Compound, Symmetry, Functional, Remark, Result, expt.
PbCu₂CdTe₃Se, Cm, r²SCAN+rVV10, "without scattering by electrons; metallic, and in good metals electrons carry most of the heat; the lattice part leaves out scattering by electrons, so may be too high", "lattice thermal conductivity along the a axis at room temperature from the Boltzmann transport equation with r2SCAN 3.84 W/(m·K); b-axis lattice thermal conductivity at room temperature from the Boltzmann transport equation with r2SCAN 3.75 W/(m·K); lattice contribution to the c-axis thermal conductivity at room temperature from Boltzmann transport theory at the r2SCAN level 3.14 W/(m·K); r2SCAN-BTE orientationally averaged lattice thermal conductivity at room temperature in the isotopically pure limit 3.45 W/(m·K); r2SCAN-BTE phonon thermal conductivity at room temperature, maximised over all directions 3.85 W/(m·K)", -
Gd5Y3O12, I212121, r²SCAN, without scattering by spins, "lattice thermal conductivity along the a axis at room temperature from the Boltzmann transport equation with r2SCAN 9.86 W/(m·K); b-axis lattice thermal conductivity at room temperature from the Boltzmann transport equation with r2SCAN 9.88 W/(m·K); lattice contribution to the c-axis thermal conductivity at room temperature from Boltzmann transport theory at the r2SCAN level 9.53 W/(m·K); r2SCAN-BTE orientationally averaged lattice thermal conductivity at room temperature in the isotopically pure limit 9.81 W/(m·K); r2SCAN-BTE phonon thermal conductivity at room temperature, maximised over all directions 9.88 W/(m·K)", -
Cu2Ga2Te3S, C2, r²SCAN, -, "lattice thermal conductivity along the a axis at room temperature from the Boltzmann transport equation with r2SCAN 7.49 W/(m·K); b-axis lattice thermal conductivity at room temperature from the Boltzmann transport equation with r2SCAN 7.03 W/(m·K); lattice contribution to the c-axis thermal conductivity at room temperature from Boltzmann transport theory at the r2SCAN level 7.05 W/(m·K); κ-weighted median phonon MFP (r2SCAN, BTE, 300 K) 116.3 nm; r2SCAN-BTE orientationally averaged lattice thermal conductivity at room temperature in the isotopically pure limit 7.32 W/(m·K); relative weight of four-phonon processes in the scattering of heat-conducting phonons at room temperature (r2SCAN Boltzmann transport) 12.6 %", -
gamma-MnS, -, r²SCAN, without scattering by spins, "lattice thermal conductivity along the a axis at room temperature from the Boltzmann transport equation with r2SCAN 16.51 W/(m·K); b-axis lattice thermal conductivity at room temperature from the Boltzmann transport equation with r2SCAN 16.51 W/(m·K); lattice contribution to the c-axis thermal conductivity at room temperature from Boltzmann transport theory at the r2SCAN level 17.28 W/(m·K); r2SCAN-BTE orientationally averaged lattice thermal conductivity at room temperature in the isotopically pure limit 16.82 W/(m·K); r2SCAN-BTE phonon thermal conductivity at room temperature, maximised over all directions 17.28 W/(m·K)", -
hexagonal GaN, -, r²SCAN, -, "lattice thermal conductivity along the a axis at room temperature from the Boltzmann transport equation with r2SCAN 229.82 W/(m·K); b-axis lattice thermal conductivity at room temperature from the Boltzmann transport equation with r2SCAN 229.82 W/(m·K); lattice contribution to the c-axis thermal conductivity at room temperature from Boltzmann transport theory at the r2SCAN level 232.45 W/(m·K); κ-weighted median phonon MFP (r2SCAN, BTE, 300 K) 356.2 nm; r2SCAN-BTE orientationally averaged lattice thermal conductivity at room temperature in the isotopically pure limit 314.80 W/(m·K); relative weight of four-phonon processes in the scattering of heat-conducting phonons at room temperature (r2SCAN Boltzmann transport) 6.0 %", "thermal conductivity = 215 W/(m K) (wurtzite, in the basal plane, low defect density, natural isotopes), thermal conductivity = 2 W/(cm K), or 200 W/(m K) (single crystal, 1e+18 carriers per cm³, along c, 298 K, n-type, laser flash)"
Ba₂SbBr, R-3m, r²SCAN+rVV10, -, "lattice thermal conductivity along the a axis at room temperature from the Boltzmann transport equation with r2SCAN 1.79 W/(m·K); b-axis lattice thermal conductivity at room temperature from the Boltzmann transport equation with r2SCAN 1.79 W/(m·K); lattice contribution to the c-axis thermal conductivity at room temperature from Boltzmann transport theory at the r2SCAN level 1.01 W/(m·K); κ-weighted median phonon MFP (r2SCAN, BTE, 300 K) 15.6 nm; r2SCAN-BTE orientationally averaged lattice thermal conductivity at room temperature in the isotopically pure limit 1.54 W/(m·K); relative weight of four-phonon processes in the scattering of heat-conducting phonons at room temperature (r2SCAN Boltzmann transport) 18.3 %", -
Cu₂Al₂TeSe₃, C2, r²SCAN, -, "lattice thermal conductivity along the a axis at room temperature from the Boltzmann transport equation with r2SCAN 6.11 W/(m·K); b-axis lattice thermal conductivity at room temperature from the Boltzmann transport equation with r2SCAN 5.40 W/(m·K); lattice contribution to the c-axis thermal conductivity at room temperature from Boltzmann transport theory at the r2SCAN level 5.73 W/(m·K); κ-weighted median phonon MFP (r2SCAN, BTE, 300 K) 149.4 nm; r2SCAN-BTE orientationally averaged lattice thermal conductivity at room temperature in the isotopically pure limit 5.77 W/(m·K); relative weight of four-phonon processes in the scattering of heat-conducting phonons at room temperature (r2SCAN Boltzmann transport) 13.4 %", -
Ba₂W₂N₅, C2/m, r²SCAN+rVV10, without scattering by electrons, "lattice thermal conductivity along the a axis at room temperature from the Boltzmann transport equation with r2SCAN 2.17 W/(m·K); b-axis lattice thermal conductivity at room temperature from the Boltzmann transport equation with r2SCAN 2.62 W/(m·K); lattice contribution to the c-axis thermal conductivity at room temperature from Boltzmann transport theory at the r2SCAN level 2.09 W/(m·K); r2SCAN-BTE orientationally averaged lattice thermal conductivity at room temperature in the isotopically pure limit 2.28 W/(m·K); r2SCAN-BTE phonon thermal conductivity at room temperature, maximised over all directions 2.62 W/(m·K)", -